Computed values

formula	symmetry	case	theory	remark	result
KNaTa2O6	Amm2	+4.5% biaxial strain in the (001) plane, other dimensions held	DFT (PBEsol)	without LO-TO splitting	highest-frequency Γ mode without LO–TO splitting 688 1/cm
ZrWMo	Imma, #74	-	DFT (r2SCAN)	-	Zr 4d electron count per atom (filled states) 2.9; occupied Zr 4d band center relative to the Fermi level -1.70 eV; W 5d electron count per atom (filled states) 4.9; occupied W 5d band center relative to the Fermi level -2.27 eV; Mo 4d electron count per atom (filled states) 5.3; occupied Mo 4d band center relative to the Fermi level -2.28 eV
TiTaCo	Fmmm	-	DFT (r2SCAN)	-	Curie temperature TC 73 K; MFA critical temperature Tc 95 K; Weiss constant θ 95 K; bandwidth of spin-wave excitations 353 meV
(11-20) BaZn(BO3)F surface	P-6, #174	outermost layer O, subsurface O and BaZnBF, from the bulk band edges	hybrid DFT (HSE06)	-	surface EA 2.0 eV
Ag2HgGeSe4	I-42m, #121	-	r2SCAN+rVV10	-	atomic volume 26 Å³/atom
HfO2	Pca21	Mg on Hf's site next to Zr on Hf's site	DFT (r2SCAN)	the host may rearrange around Mg_Hf–Zr_Hf(+1); the host may rearrange around Mg_Hf(+1)	association energy (energy cost of separating the pair) for Mg_Hf⁺ + Zr_Hf⁰ ⇌ (Mg_Hf-Zr_Hf)⁺ 0.45 eV
MoOBrCl3	P1, #1	-	rev-vdW-DF2	-	atomic volume 24 Å³/atom
Mg3Sc2Os	P4/mmm, #123	-	DFT (PBEsol)	-	frequency of the lowest Γ-point optical mode (negative values denote imaginary frequencies) 91.02 1/cm
Ag2CdGeSe3S	Cm, #8	bands: hse06, direction: fastest, kelvin: 300, field: 100, length: 50, height: 0.49	ensemble Monte Carlo (on r2SCAN's valleys corrected by HSE06, with an input set by hand)	with an input chosen by hand, with imaginary phonons left out	peak electron drift velocity 1.543 10⁷ cm/s; electric field to reach 90% of the maximum electron drift velocity 12 kV/cm; field strength at which the electron drift velocity vd peaks 16 kV/cm; relative decrease in electron velocity between the peak-velocity field and twice that field 30 %; v_drift (electrons, F = 100 kV/cm) 0.63 10⁷ cm/s; average electron energy at 100 kV/cm 0.519 eV
a-O0.6667Ti0.3333	-	C on the O site, mean of the individual site values	hybrid DFT (HSE06)	this method failed its lab check; a learned potential made the glass	(2-/0) thermodynamic transition level above the valence band edge 3.49 eV; (2-/0) thermodynamic transition level below the conduction band edge 0.75 eV; (2-/2+) thermodynamic transition level above the valence band edge 3.39 eV; (2-/2+) thermodynamic transition level below the conduction band edge 0.85 eV
Ti3Te	Pm-3m, #221	-	DFT (r2SCAN)	-	magnetization M 0.0 μB per atom
VRu2Cd	Fm-3m	at 10 GPa	SCAN+rVV10	-	atomic volume 14 Å³/atom
NbPd2Zn3	P4mm, #99	-	hybrid DFT (HSE06)	-	near-Fermi-level density of states (DOS, window half-width ≈ 0.2 eV) 0.345 states/eV per atom
Sr2Zn4InGe3	P-4m2	-	DFT (r2SCAN)	-	atomic volume 21 Å³/atom
BaPtO3	P63mc	at 300 K	DFT (r2SCAN)	-	median mean free path of heat carriers 22 nm; median group velocity of heat-carrying phonons 4.4 km s⁻¹; median lifetime of heat-carrying phonons 5.3 ps
Mn3Pd12Pt	P4/mmm, #123	-	DFT (r2SCAN)	-	heat of formation -0.3 eV per atom
Hf3Co2In3	P-62m, #189	-	DFT (r2SCAN)	-	d(log moment)/d(log volume) 2.01; bulk modulus B 122 GPa
Ca4Te3I2	C2/m, #12	-	hybrid DFT (HSE06)	-	calculated direct band gap 3.14 eV; calculated band gap with SOC 2.56 eV; calculated minimum vertical band gap in the presence of SOC 2.96 eV
GaTaMoO7	P21/c, #14	non-spin-polarized	r2SCAN+rVV10	-	crystal density 6.87 g/cm³; cohesion energy 6.18 eV per atom
LaH2I	R-3m, #166	under +3% shear between [11-20] and [1-100]	HISS	-	calculated bandgap 3.4 eV
Hf3Zr3AlSb2	P-62m, #189	-	DFT (r2SCAN)	-	Vzz(Hf) -5.55 ×10²¹ V/m²; η of the EFG at Hf 0.36; absolute value of the nuclear quadrupole coupling constant of hafnium 452 MHz; highest nuclear quadrupole resonance frequency of hafnium 95.6 MHz; Vzz(Zr) -8.15 ×10²¹ V/m²; η of the EFG at Zr 0.41
BaSrAuAs	F-43m	-	DFT (LDA)	-	bulk modulus K 50 GPa
4H-SnS2	P63mc, #186	Al on the Sn site, in the growth environment that most promotes this defect	r2SCAN+rVV10 with HSE06 band edges	-	defect formation energy of the +1 charge state for EF at the valence band edge 0.78 eV; defect formation energy of the 0 charge state for EF at the valence band edge 1.20 eV; defect formation energy of the -1 charge state for EF at the valence band edge 1.95 eV
TiPd2Au	Pmmn	-	DFT (r2SCAN)	-	heat of formation -0.6 eV per atom
BiSb7Te12	C2/m, #12	-	r2SCAN+rVV10	-	bulk modulus K 31 GPa
Pd7InSb2As2	I4/mmm, #139	-	DFT (r2SCAN)	-	PDOS(EF) of palladium 4d orbitals per eV per atom of Pd 0.17; PDOS(EF) of indium 5s orbitals per eV per atom of In 0.11; PDOS(EF) of indium 5p orbitals per eV per atom of In 0.19; PDOS(EF) of antimony 5s orbitals per eV per atom of Sb 0.070; PDOS(EF) of antimony 5p orbitals per eV per atom of Sb 0.48; PDOS(EF) of arsenic 4s orbitals per eV per atom of As 0.016
Li2CdGeS4	Pmn21	temperature: 300, bands: hse06, carriers: holes, doping: 19	perturbation theory (r2SCAN)	-	ε∞ used in AMSET 4.5
a-Si0.68B0.27Zr0.05OxNy (N/(N+O) = 0.59)	-	-	r2SCAN+rVV10	a learned potential made the glass	harmonic heat capacity at 100 K 0.194 J/(g K); harmonic heat capacity at 150 K 0.341 J/(g K); harmonic heat capacity at 200 K 0.475 J/(g K); harmonic heat capacity at 250 K 0.594 J/(g K); harmonic heat capacity at 300 K 0.696 J/(g K); harmonic heat capacity at 400 K 0.854 J/(g K)
URuAl5	P4/mmm, #123	-	MACE-MPA-0 (machine-learned potential)	not the ground state	heat of formation -0.4 eV per atom
Mg3RuNi2In3	P-62m	-	hybrid DFT (HSE06)	-	calculated bandgap 0.0 eV
Eu5Sn2As6	Pbam, #55	-	r2SCAN+rVV10	-	400–700 nm absorption cross section per volume of a sphere in water in the small-particle limit 8.8 μm²/μm³; 700–1350 nm absorption cross section per volume of a sphere in water in the small-particle limit 5.3 μm²/μm³
LiCu3	Pm-3m	+3.6% shear strain between [110] and [001]	DFT (r2SCAN)	-	strain energy 2.914 meV/atom; shear stress τ 2.398 GPa